Calculated properties

DFT (r2SCAN) predicts that Y3Mg4Rh4 in Immm has a unit cell volume (22 atoms) of 440.2 Å³ and a volume per atom of 20.01 Å³.
r2SCAN+rVV10 predicts that DyScSe3 in Pnma has a unit cell volume (Z = 4) of 477.8 Å³ and a volume per atom of 23.89 Å³.
PET-OMAD-S (machine-learned potential) gives InGa3Al2Sb6 in Pmm2 a unit cell volume of 356.3 Å³ and a number of atoms in the cell of 12.
DFT (r2SCAN) gives ZnHfN2 in Pmc2_1 a unit cell volume of 106.7 Å³, a number of atoms in the cell of 8 and a volume per atom of 13.34 Å³.
DFT-PBEsol gives Rh2Au4In7Sn in Pm a unit cell volume (14 atoms) of 303.8 Å³ and a volume per atom of 21.70 Å³.
hybrid DFT (HSE06) gives CuAlS2 in R3m a unit cell volume (hexagonal axes, Z = 3) of 199.5 Å³ and a volume per atom of 16.63 Å³.
r2SCAN+rVV10 predicts that patrónite (VS4) has a unit cell volume (Z = 8) of 840.8 Å³ and a volume per atom of 21.02 Å³.
DFT (r2SCAN) gives TiNbC2 in R-3m a unit cell volume (hexagonal axes) of 128.5 Å³, a number of formula units Z of 3 and a volume per atom of 10.71 Å³.
hybrid DFT (HSE06) gives CaY2O4 in Fd-3m a unit cell volume (Z = 8) of 881.3 Å³.
r2SCAN+U predicts that beta′-MoO3 in P21/c has a unit cell volume (Z = 8) of 428.2 Å³ and a volume per atom of 13.38 Å³.
DFT (r2SCAN) gives AuTaBr6 in R-3 a unit cell volume (hexagonal axes, 24 atoms) of 695.3 Å³.
DFT (r2SCAN) gives Zn4P6N12Te in I-43m a unit cell volume of 571.8 Å³ and a number of atoms in the cell of 46.
DFT (r2SCAN) gives Ti2NbAl in Pm a unit cell volume of 135.0 Å³ and a number of atoms in the cell of 8.
PET-MAD-S 1.6 (machine-learned potential) predicts that Zr2TaIr in Cmmm has a unit cell volume (Z = 2) of 152.2 Å³.
rev-vdW-DF2 gives SrTiO3 in R3m a unit cell volume (hexagonal axes) of 182.5 Å³ and a number of atoms in the cell of 15.
DFT (r2SCAN) predicts that LaPd2Pt in P4/mmm has a unit cell volume (Z = 1) of 74.48 Å³ and a volume per atom of 18.62 Å³.
DFT (r2SCAN) gives RuCu3 in P-6m2 a unit cell volume (Z = 1) of 48.87 Å³.
revTPSS gives HfTi2MoN4 in P3m1 a unit cell volume of 81.10 Å³ and a number of atoms in the cell of 8.
r2SCAN+D4 predicts that C12Cl8N4Se2 in C2/m has a unit cell volume of 907.0 Å³ and a number of formula units Z of 2.
DFT-PBEsol gives AuGeAs in C2 a unit cell volume (12 atoms) of 254.3 Å³.
mBEEF predicts that ZnSe2 in Fm-3m has a unit cell volume of 253.1 Å³ and a number of formula units Z of 4.
r2SCAN+D3(BJ)-ATM+SOC predicts that CaMgAg4Au in I-4m2 has a unit cell volume (14 atoms) of 269.7 Å³.
DFT (r2SCAN) predicts that BaZn(SeO4)2 in R-3 has a unit cell volume (hexagonal axes, Z = 3) of 495.7 Å³.
DFT-PBE gives Pd2Bi in I4/mmm a unit cell volume of 236.2 Å³, a number of formula units Z of 4 and a volume per atom of 19.68 Å³.
DFT-PBE predicts that Y4As2Te3 in P-43m has a unit cell volume of 343.7 Å³ and a number of atoms in the cell of 9.
revM06 gives KRhS2 in P-3m1 a unit cell volume (4 atoms) of 80.64 Å³.
DFT (r2SCAN) gives chalcopyrite ZnGeAs2 a unit cell volume (Z = 4) of 360.5 Å³ and a volume per atom of 22.53 Å³.
GFN1-xTB (tight binding) gives AlB6N4P3 in R3m a unit cell volume (hexagonal axes) of 390.9 Å³, a number of atoms in the cell of 42 and a volume per atom of 9.308 Å³.
PBE+U predicts that BaCr2V2O8 in P1 has a unit cell volume (13 atoms) of 177.6 Å³.
DFT (r2SCAN) predicts that Mg2MnNCl3 in P3m1 has a unit cell volume (14 atoms) of 279.0 Å³.
MACE-MPA-0 (machine-learned potential) gives LiAgPtSn in F-43m a unit cell volume (16 atoms) of 275.2 Å³ and a volume per atom of 17.20 Å³.
hybrid DFT (HSE06) gives Mg2Zr2Zn in I4/mmm a unit cell volume of 206.7 Å³ and a number of atoms in the cell of 10.